DFT-r2SCAN run on Pd4Ba3P4 (space group Pmmm) finished: DOS(EF) = 0.29 per eV per atom
DFT-r2SCAN run on klockmannite CuSe (space group P63/mmc) finished: Re εr at 633 nm wavelength = 7.2, ε″(633 nm) = 7.1
DFT-r2SCAN run on Mg16Al12S (space group R3m) finished: Fermi-level DOS projected onto Al 3p orbitals (per eV per Al atom) = 0.36, Fermi-level DOS projected onto S 3p orbitals (per eV per S atom) = 0.31
DFT-r2SCAN run on Y5Cr2C7 (space group Cmmm) finished: d(log moment)/d(log volume) = 1.92, inverse volume compressibility = 121 GPa
DFT-r2SCAN run on ZnLa3O (space group Imma) finished: shear modulus = 24 GPa, tensile modulus = 65 GPa
DFT (LDA) run on GaMn4Ge3 (space group R3), neutral Ge antisite on the Ga site, 32-site supercell, all Δμ = 0 relative to the elemental phases (remark: doubtful: it includes the strain energy of another functional's geometry) finished: formation energy = -0.10 eV
r²SCAN with HSE06 band edges run on BeZnGe2N4 (space group I-4), Be antisite on the Ge site, 2b lattice site, (x, y, z) = (0, 0, 0.5), host decomposition phases as chemical reservoirs finished: ΔHf (EF = E_VBM + Eg/2) = 2.47 eV
DFT-r2SCAN run on Ru3PbNa2O8 (space group R3m) finished: electron eff. mass (ab plane) = 26 m₀, me* along c = 47 m₀
r²SCAN+rVV10 run on TaOAt2 (space group C2/m) finished: electron effective mass m* = 0.92 m₀
r²SCAN+rVV10 run on PbRbAs (space group P63mc) finished: hole effective mass in the ab plane = 0.61 m₀, hole mass parallel to the c-axis = 0.29 m₀
DFT-r2SCAN run on AlPtTb (space group Pnma) finished: C44 = 66.7 GPa, C55 = 21.1 GPa, C66 = 37.1 GPa
DFT-r2SCAN run on PbTlCd2Eu4 (space group P4/mmm) finished: Tl 6s orbital occupancy per atom = 1.3, centre of gravity of the occupied Tl 6s states with respect to the Fermi energy = -6.68 eV, Tl 6p orbital occupancy per atom = 2.4, centre of gravity of the occupied Tl 6p states with respect to the Fermi energy = -1.29 eV, Pb 6s orbital occupancy per atom = 1.5, centre of gravity of the occupied Pb 6s states with respect to the Fermi energy = -8.51 eV
r²SCAN with HSE06 band edges run on CuLa3GeS7 (space group P63), Cu antisite on the La site, in the growth regime where the defect forms most readily finished: ΔHf (EF = E_VBM + Eg/2) = 1.40 eV
r²SCAN+rVV10 run on Be3MgTe2Se2 (space group Pmn21) finished: shear modulus = 32 GPa, tensile modulus = 83 GPa
DFT-r2SCAN run on Ti10Ge6C (space group P-31m) finished: bare intraband plasma frequency ħω_p = 2.21 eV, minimum Drude plasma frequency over polarization directions = 1.69 eV, energy of the lowest plasmon mode = 18.78 eV, solar energy absorption of an opaque layer = 49 %, visible light transmittance of a 10 nm film = 26 %, width of the photon-energy range with hyperbolic dispersion = 0.00 eV
r²SCAN with spin–orbit coupling run on SnRb2O2 (space group P212121), free holes finished: highest power factor normalised by the relaxation time at 300 K = 4.7 ×10¹⁰ W/(m K² s), highest power factor normalised by the relaxation time at 600 K = 9.5 ×10¹⁰ W/(m K² s), highest power factor normalised by the relaxation time at 900 K = 12 ×10¹⁰ W/(m K² s)